Computed values

crystal	space group	method	result
ScMn<sub>6</sub>Si<sub>6</sub>	P6/mmm	r2SCAN meta-GGA	Mn quadrupolar coupling constant C<sub>Q</sub> (absolute value) 49.0 MHz; highest pure quadrupole resonance frequency of manganese 13.7 MHz
Ca<sub>2</sub>MnPd<sub>5</sub>Cu<sub>2</sub>	P4/mbm	r2SCAN meta-GGA	Mn quadrupolar coupling constant C<sub>Q</sub> (absolute value) 37.4 MHz; highest pure quadrupole resonance frequency of manganese 11.2 MHz; principal component of the electric field gradient at the copper site -6.17 ×10²¹ V/m²; copper electric field gradient (EFG) asymmetry parameter 0.33; Cu quadrupolar coupling constant C<sub>Q</sub> (absolute value) 32.8 MHz; highest pure quadrupole resonance frequency of copper 16.7 MHz
La<sub>3</sub>TiBi<sub>5</sub>	P6<sub>3</sub>/mcm	r2SCAN+rVV10	Ti quadrupolar coupling constant C<sub>Q</sub> (absolute value) 20.7 MHz; highest pure quadrupole resonance frequency of titanium 4.44 MHz
SrCaU<sub>2</sub>O<sub>8</sub>	R-3m	r2SCAN meta-GGA	Ca quadrupolar coupling constant C<sub>Q</sub> (absolute value) 1.40 MHz; highest pure quadrupole resonance frequency of calcium 0.299 MHz; principal component of the electric field gradient at the uranium site 22.5 ×10²¹ V/m²; uranium electric field gradient (EFG) asymmetry parameter 0.00
NbAuGaAl	Pmmm	r2SCAN meta-GGA	Ga quadrupolar coupling constant C<sub>Q</sub> (absolute value) 39.7 MHz; highest pure quadrupole resonance frequency of gallium 19.9 MHz; principal component of the electric field gradient at the aluminum site 2.84 ×10²¹ V/m²; aluminum electric field gradient (EFG) asymmetry parameter 0.27; Al quadrupolar coupling constant C<sub>Q</sub> (absolute value) 10.1 MHz; highest pure quadrupole resonance frequency of aluminum 2.97 MHz
Cs4K2CuSi2O8	P42/mnm	r2SCAN+U	K quadrupolar coupling constant C<sub>Q</sub> (absolute value) 2.94 MHz; highest pure quadrupole resonance frequency of potassium 1.49 MHz; principal component of the electric field gradient at the copper site -4.13 ×10²¹ V/m²; copper electric field gradient (EFG) asymmetry parameter 0.56; Cu quadrupolar coupling constant C<sub>Q</sub> (absolute value) 22.0 MHz; highest pure quadrupole resonance frequency of copper 11.5 MHz
TaNbPt2	Cmmm	r2SCAN meta-GGA	Nb quadrupolar coupling constant C<sub>Q</sub> (absolute value) 8.93 MHz; highest pure quadrupole resonance frequency of niobium 1.48 MHz
Sr<sub>2</sub>Rh<sub>3</sub>PdGa<sub>4</sub>	P-4m2	r2SCAN meta-GGA	Pd quadrupolar coupling constant C<sub>Q</sub> (absolute value) 153 MHz; highest pure quadrupole resonance frequency of palladium 46.0 MHz
Sr<sub>2</sub>Pt<sub>4</sub>ZnSn<sub>3</sub>	P-4m2	r2SCAN meta-GGA	Zn quadrupolar coupling constant C<sub>Q</sub> (absolute value) 11.2 MHz; highest pure quadrupole resonance frequency of zinc 3.36 MHz
BaNi<sub>2</sub>As<sub>4</sub>	Immm	r2SCAN meta-GGA	Ni quadrupolar coupling constant C<sub>Q</sub> (absolute value) 12.6 MHz; highest pure quadrupole resonance frequency of nickel 7.14 MHz
NaAuBr<sub>4</sub>·2H<sub>2</sub>O	Pnma	r2SCAN+rVV10	O quadrupolar coupling constant C<sub>Q</sub> (absolute value) 9.14 MHz; highest pure quadrupole resonance frequency of oxygen 2.50 MHz
K2Th2S5	Cmce	r2SCAN+rVV10	Th quadrupolar coupling constant C<sub>Q</sub> (absolute value) 508 MHz; highest pure quadrupole resonance frequency of thorium 152 MHz
Cs<sub>2</sub>NaAuBr<sub>6</sub>	I4/mmm	r2SCAN+rVV10	Na quadrupolar coupling constant C<sub>Q</sub> (absolute value) 5.69 MHz; highest pure quadrupole resonance frequency of sodium 2.85 MHz
ScCoGe	P4/nmm	r2SCAN meta-GGA	Co quadrupolar coupling constant C<sub>Q</sub> (absolute value) 30.9 MHz; highest pure quadrupole resonance frequency of cobalt 6.62 MHz; principal component of the electric field gradient at the germanium site -1.05 ×10²¹ V/m²; germanium electric field gradient (EFG) asymmetry parameter 0.00; Ge quadrupolar coupling constant C<sub>Q</sub> (absolute value) 4.96 MHz; highest pure quadrupole resonance frequency of germanium 0.827 MHz
LiScO<sub>2</sub>	I4<sub>1</sub>/amd	r2SCAN meta-GGA	Sc quadrupolar coupling constant C<sub>Q</sub> (absolute value) 2.45 MHz; highest pure quadrupole resonance frequency of scandium 0.525 MHz; principal component of the electric field gradient at the oxygen site -0.59 ×10²¹ V/m²; oxygen electric field gradient (EFG) asymmetry parameter 0.17; O quadrupolar coupling constant C<sub>Q</sub> (absolute value) 0.362 MHz; highest pure quadrupole resonance frequency of oxygen 0.108 MHz
Ba<sub>6</sub>Te<sub>3</sub>SCl<sub>2</sub>	C2/m	r2SCAN+rVV10	Cl quadrupolar coupling constant C<sub>Q</sub> (absolute value) 3.02 MHz; highest pure quadrupole resonance frequency of chlorine 1.51 MHz
C<sub>15</sub>H<sub>10</sub>N<sub>2</sub>OS	P-1	r2SCAN+rVV10	S quadrupolar coupling constant C<sub>Q</sub> (absolute value) 36.9 MHz; highest pure quadrupole resonance frequency of sulfur 20.5 MHz
garnet-type Co<sub>3</sub>Al<sub>2</sub>Si<sub>3</sub>O<sub>12</sub>	-	r2SCAN+U	O quadrupolar coupling constant C<sub>Q</sub> (absolute value) 3.12 MHz; highest pure quadrupole resonance frequency of oxygen 0.926 MHz